Pt₁₂Ni₃Fe in P4/mmm, tetragonal
functional: r²SCAN
density of states at the Fermi level with spin-orbit coupling: 1.25 per eV per atom
cohesion energy calculated with SO coupling: 5.13 eV per atom

IrMn₈Mo₃ in P3m1, trigonal
functional: r²SCAN
density of states at the Fermi level with spin-orbit coupling: 0.82 per eV per atom

Hf2Sb3Te in Cm
functional: r²SCAN+rVV10
density of states at the Fermi level with spin-orbit coupling: 0.39 per eV per atom

CuV₃Ta₂ in P6₃/mmc, hexagonal
functional: r²SCAN
density of states at the Fermi level with spin-orbit coupling: 0.83 per eV per atom
cohesion energy calculated with SO coupling: 5.52 eV per atom

RhRuTiHf in F4̄3m, cubic
functional: r²SCAN
density of states at the Fermi level with spin-orbit coupling: 0.85 per eV per atom
cohesion energy calculated with SO coupling: 6.31 eV per atom

BiScS2 in C2/c
functional: r²SCAN+rVV10
density of states at the Fermi level with spin-orbit coupling: 0.15 per eV per atom

Pt₄Ni₂Mo₃ in C2/m, monoclinic
functional: r²SCAN
density of states at the Fermi level with spin-orbit coupling: 0.81 per eV per atom

V₅Te₈ in C2/m, monoclinic
functional: r²SCAN+rVV10
density of states at the Fermi level with spin-orbit coupling: 0.42 per eV per atom